First-principles data

Cs3Na2LaF9 (P-3m1) | DFT (r2SCAN) | net magnetization 0.07 Bohr magnetons per atom
Sc4Co3Cd3 (P4/mmm) | DFT (r2SCAN) | net magnetization 0.00 Bohr magnetons per atom
ZnGeAsP (Cc) | r²SCAN+rVV10 | net magnetization 0.00 Bohr magnetons per atom
UPt5 (F-43m) | rVV10 | net magnetization 0.12 Bohr magnetons per atom
H4NiO2F2 (C2/m) | BEEF-vdW | net magnetization 0.22 Bohr magnetons per atom
Ni3PdPt12 (P4/mmm) | DFT (r2SCAN) | net magnetization 0.00 Bohr magnetons per atom
cubanite (CuFe2S3) (Pnma) | DFT-PBEsol (remark: it relaxed far from the starting structure; in its own antiferromagnetic order) | net magnetization 0.00 Bohr magnetons per atom
LuMnSi (Pnma) | DFT (r2SCAN) | net magnetization 0.00 Bohr magnetons per atom
IrAsSe (Pca2_1) | r²SCAN+rVV10 | net magnetization 0.00 Bohr magnetons per atom
Fe3Si (Fm-3m) | DFT (r2SCAN) | net magnetization 1.64 Bohr magnetons per atom; vs experiment: saturation moment per atom = 1.15 μB (D0_3, polycrystal, 300 K, MPMS magnetometry)
MgZrTc4 (P6_3mc) | DFT (r2SCAN) | net magnetization 0.00 Bohr magnetons per atom
CF4 (I-43m) | optB86b-vdW | net magnetization 0.00 Bohr magnetons per atom
Ba4LuIr3O12 (R-3m) | DFT (r2SCAN) | net magnetization 0.00 Bohr magnetons per atom
szmikite (MnSO4·H2O) | r²SCAN+U | net magnetization 0.00 Bohr magnetons per atom
C10H6Cl4CuI2N2 (C2/m) | r²SCAN+rVV10 | net magnetization 0.00 Bohr magnetons per atom
CrN (I4/mmm), -1% [100] uniaxial strain | TASK | net magnetization 0.00 Bohr magnetons per atom